Formula & Space group & System & Functional & Remark & Result \\
\hline
Rb2ZrS3 & Cmcm & - & r2SCAN+rVV10 & has imaginary modes; without LO-TO splitting & maximum zone-center phonon frequency (no LO-TO splitting) 425 1/cm \\
SrSn3 & P4mm & - & DFT-r2SCAN & - & calculated band gap with SOC 0.00 eV \\
PdSe (001) [P4_2/mbc]/Cu2ZnGeTe4 (001) [I-4] heterojunction & - & - & r2SCAN+rVV10 with HSE06 band edges & - & VBO (PdSe − Cu2ZnGeTe4) -0.478 eV; CBO (PdSe − Cu2ZnGeTe4) 0.0406 eV \\
C40 TaGe2 & - & (11-21) slab & DFT-r2SCAN & - & E_surf 1.5 J m-2 \\
BaSc2S4 & Cmcm & - & DFT-r2SCAN & - & averaged Ba self-IFC 90 N/m; averaged Sc self-IFC 120 N/m; averaged S self-IFC 103 N/m \\
cubic RbCdF3 & Pm-3m & (100) slab, terminated by a half layer of RbF, with CdF2 beneath, from the bulk band edges & DFT-r2SCAN & - & surface electron affinity χ 2.4 eV \\
CaLaPd4Ga2 & P-6m2 & - & DFT-r2SCAN & - & V_zz at the Ca nucleus -2.13 ×10²¹ V/m²; EFG asymmetry (Ca) 0.00; modulus of the calcium nuclear quadrupole coupling e²Qq/h 2.10 MHz; Ca NQR frequency ν_NQR (highest line) 0.450 MHz; V_zz at the La nucleus -11.5 ×10²¹ V/m²; EFG asymmetry (La) 0.00 \\
AgCu2PSe4 & I-42m & - & DFT-r2SCAN & - & V_zz at the Ag nucleus 8.41 ×10²¹ V/m²; EFG asymmetry (Ag) 0.00; V_zz at the Cu nucleus -0.49 ×10²¹ V/m²; EFG asymmetry (Cu) 0.00; modulus of the copper nuclear quadrupole coupling e²Qq/h 2.59 MHz; Cu NQR frequency ν_NQR (highest line) 1.30 MHz \\
CdAt3 & C2 & - & PET-MAD-S 1.6 (machine-learned potential) & - & lowest zone-center optical phonon frequency (negative if imaginary) 23.46 1/cm \\
LiPu3Cl8 & R-3m & - & DFT-HSE06 & - & calculated VBM–CBM gap 0.0 eV \\
NaSbO3/BiAlO3 on NdGaO3(001) & - & - & a dielectric-dependent hybrid with spin–orbit coupling & this method failed a lab check: barrier for electrons & CBO (BiAlO3 − NaSbO3) 0.580 eV \\
NaHClBr & Cm & - & r2SCAN+D3(BJ) & - & enthalpy of formation -1.3 eV atom⁻¹ \\